Simulation summary

crystal; symmetry; theory; mean distance from Al to its 6 nearest neighbours [Å]
Al2Sc4As5Se; P1; DFT-PBEsol; 2.658